DFT results

When Mg-site Al (AlMg) in Mg2SeS (P3m1, No. 156) (1b site at fractional coordinates 1/3, 2/3, 0.48, optimal growth conditions for forming this defect) is calculated with r²SCAN with HSE06 band edges (remark: further charges may be stable), the ΔEf(q = +1) with the Fermi energy at the VBM is -2.44 eV and the ΔEf(q = -1) with the Fermi energy at the VBM is 5.30 eV. We ran r²SCAN+U on HfVSi2O7 (C2, No. 5) (T/K = 600) and found that its lattice thermal conductivity is 3.6 W/(m·K), its lattice thermal conductivity κl in the absence of isotopic disorder is 3.6 W/(m·K), its lattice thermal conductivity at a grain size of 100 nm is 2.7 W/(m·K), its phonon thermal diffusivity is 1.2 mm²/s, its ρc_v is 3.12 MJ/(m³ K) and its mode-heat-capacity-weighted average anharmonic linewidth as a percentage of frequency is 4.3.